crystal	space group	system	theory	result
NbMn3Ga2C2	P3m1	-	r²SCAN	normalized volume derivative of the magnetic moment, (V/M)(dM/dV) 1.00; bulk modulus 147 GPa
FeNi5	Cmmm	at the lattice parameters of PdNi5	r2SCAN+rVV10	DOS near EF (about ±0.2 eV) 0.701 states/eV per atom; spin polarization near the Fermi level -55.89 %; largest single-site spin moment (m_max) 3.222 μB